DFT results

Yb₃GaC [No. 221] by r2SCAN → energy above hull 112 meV/atom, cohesive energy 3.60 eV/atom, states at Fermi level 2.21 per eV per atom, unenhanced Sommerfeld coefficient 26.05 mJ/(mol K²), density 8.95 g/cm³, formation energy with spin-orbit coupling -0.359 eV/atom
Be4GeTe5 [P3m1] by r2SCAN+rVV10, harmonic, at constant volume → harmonic heat capacity at 298 K by r2SCAN 215 J/(mol K)